Computed values

According to r2SCAN+rVV10, Ga₂MoO₆ in Pbcn has an energy gain upon hole self-trapping of 0.74 eV and a depth of the hole polaron level of 1.71 eV.